| compound | space group | case | theory | E_surf [J/m2] |
|---|---|---|---|---|
| Cr₂VBO₆ | Pnma | (121)-oriented surface | r²SCAN | 1.67 |